CoFeVO5 (space group C2/c), transition: Néel by r2SCAN+U fit to orders → mean-field Néel temperature T_N from energy mapping 446 K, Curie-Weiss temperature from energy mapping -343 K, magnon band width W_mag (fit to spin configurations) 59 meV, spin-wave velocity (total-energy mapping) 18.0 km s⁻¹